Calculated properties

Task: estimate the DFT-r2SCAN result for Ta4GaC3 (P63/mmc).
Answer: phonon energy at which the cumulative resistivity at 77 K reaches 50% of its total 16 meV